Computed values

HgNiTi2O6 (R-3), start: HSE06 by spin-polarised G₀W₀@HSE06 -> margin from the conduction edge up to the lowest empty d level by G0W0 from HSE06 0.26 eV